First-principles data

Cs₂SrCo₃F₁₂ (cesium strontium cobalt fluoride) (space group C2/m); r²SCAN+U; other spins edge below the valence band top 0.80 eV; other spins edge above the conduction band bottom 0.03 eV
Zn4Se3S (space group R3m), interstitial Se; r²SCAN with HSE06 band edges; transition level above valence band (+1/0) 0.39 eV; transition level below conduction band (+1/0) 2.09 eV
RbNp₂S₆ (rubidium neptunium sulfide) (space group Immm); DFT-HSE06; calculated band gap 0.00 eV
C₁₇H₁₄CuN₅S (space group P1̄); r²SCAN+rVV10; elastic constant (C44) 6.1 GPa; elastic constant (C55) 12.0 GPa; elastic constant (C66) 3.6 GPa; elastic constant (C14) 1.7 GPa; elastic constant (C15) -3.8 GPa; elastic constant (C16) 1.4 GPa
Ir2AuB2 (space group I4/mmm); DFT-r2SCAN; states at the Fermi level per eV per atom of its element (Ir 5d) 0.35; states at the Fermi level per eV per atom of its element (Au 5d) 0.12; states at the Fermi level per eV per atom of its element (B 2p) 0.11
CaAu2F8 (space group I422); DFT-HSE06; calculated least direct gap 4.19 eV; calculated band gap with spin-orbit coupling 4.16 eV; calculated least direct gap with spin-orbit coupling 4.16 eV
Rb6OSe2 (space group P-3m1); DFT-PBEsol (remark: doubtful); hole mass (harmonic mean over directions) 1.473 m_e
intermetallic TiCu₂Zn (space group P4/mmm); DFT-r2SCAN; colour CIELAB (L*) 72; colour CIELAB (a*) 3; colour CIELAB (b*) -4; colour CIELAB (C*) 5
MgBe₂Se₃ (magnesium beryllium selenide) (space group Cc), T = 600 K; DFT-r2SCAN; cubic forces at classical thermal displacements percent of harmonic 25; four phonon percent of heat carrying phonons scattering 13; tunnelling percent of conductivity 3
intermetallic Pd₃Cu₅Au₃ (space group Cm); DFT-r2SCAN; electrons per atom (filled shells, Pd 4d) 9.5; band centre from the Fermi level (filled shells, Pd 4d) -2.61 eV; electrons per atom (filled shells, Cu 3d) 9.8; band centre from the Fermi level (filled shells, Cu 3d) -2.38 eV; electrons per atom (filled shells, Au 5d) 9.7; band centre from the Fermi level (filled shells, Au 5d) -4.67 eV
BaCu2Zn (space group R-3m); DFT-r2SCAN; resistivity times mean free path along worst axis 23.4 ×10⁻¹⁶ Ω m²
PbCdSn2Te4 (space group P2/m); HISS; volume 31.4 Å³/atom
CsLaS₂ (cesium lanthanum sulfide) (space group R3̄m), conduction electrons; r²SCAN+SOC; Seebeck coefficient at 300 K (doping 1e+18 per cm³) -535 μV/K; Seebeck coefficient at 300 K (doping 1e+19 per cm³) -338 μV/K; Seebeck coefficient at 300 K (doping 1e+20 per cm³) -156 μV/K; Seebeck coefficient at 300 K (doping 1e+21 per cm³) -42 μV/K
Y2Ag5Al5 (space group Pmmm); DFT-r2SCAN; elastic constant (C44) 56.2 GPa; elastic constant (C55) 57.2 GPa; elastic constant (C66) 56.7 GPa
intermetallic ZrIrAl (space group P6̄2m); PET-MAD-S 1.6 (machine-learned potential) (remark: without LO-TO splitting); top optical phonon 349 cm-1
I-copper tungsten sulfide, T = 600 K; r²SCAN+rVV10; median speed (heat carriers along the best direction) 2.0 km/s; median lifetime (heat carriers along the best direction) 8.2 ps